Calculated properties

Compound & Symmetry & Functional & Result \\
\hline
Ir$_2$LaO$_6$ & P$\bar{3}$1m & MACE-MPA-0 (machine-learned potential) & volume of the unit cell 125.6 Å³; number of formula units Z 1; volume per atom 13.95 Å³ \\
SiAs4Te7 & P-3m1 & r2SCAN+D4 & unit cell volume (12 atoms) 330.2 Å³ \\
ordered In$_{0.4}$Ga$_{0.6}$As$_{0.8}$Sb$_{0.2}$ & R3m & hybrid DFT (HSE06) & unit cell volume (hexagonal axes, 30 atoms) 791.3 Å³; volume per atom 26.38 Å³ \\
C11b PdZr$_2$ & - & DFT (r2SCAN) & unit cell volume 120.1 Å³; number of formula units Z 2 \\
ZnCr$_4$C$_2$P & P$\bar{6}$m2 & DFT (r2SCAN) & unit cell volume (8 atoms) 92.32 Å³ \\
hexagonal yttrium disilicide & - & DFT (r2SCAN) & cell volume (Z = 1) 57.43 Å³; volume per atom 19.14 Å³ \\
BaIn4GeSi2 & P4/mmm & optB88-vdW & cell volume (8 atoms) 220.4 Å³ \\
ordered In$_{0.75}$Ga$_{0.25}$P$_{0.5}$As$_{0.5}$ & Pmm2 & DFT (LDA) & conventional cell volume (8 atoms) 198.5 Å³ \\
BaAlGaPo4 & I222 & DFT (r2SCAN) & volume of the conventional unit cell (Z = 2) 539.2 Å³; volume per atom 38.52 Å³ \\
ordered CdSe$_{0.25}$S$_{0.25}$Te$_{0.5}$ & I$\bar{4}$ & Stillinger-Weber (force field) & cell volume V (16 atoms) 478.2 Å³; volume per atom 29.89 Å³ \\
Ir$_2$CaSiP & I4mm & hybrid DFT (HSE06) & volume of the unit cell (10 atoms) 160.3 Å³; volume per atom 16.03 Å³ \\
HfCsTe$_2$ & R3m & PET-OMat-S (machine-learned potential) & cell volume V (hexagonal axes) 418.2 Å³; number of formula units Z 3 \\